r2SCAN+rVV10 gives PdTe (palladium monotelluride) (R-3m, rhombohedral) an average net Bader charge per Pd atom of -0.18 e and an average net Bader charge per Te atom of 0.18 e.